Computed values

* CuGa3O5 (P63mc): r2SCAN net spin moment 0.0 μB/atom
* RhSi/F-terminated diamond (111) interface: r2SCAN interfacial energy γ -3.97 J m-2
* BaCeO3 (barium cerium oxide) (Imma): HSE06 electronic dielectric constant 4.42, refractive index n 2.10, birefringence Δn 0.026, sub-bandgap reflectance 0.126, electronic contribution to the polarizability 10.9 Å³ per formula unit
* CdPb3Sn2S6 (Pm), at 1.5 GPa: SevenNet-0 (machine-learned potential) (remark: without LO-TO splitting) top zone-centre optical mode 235 cm^-1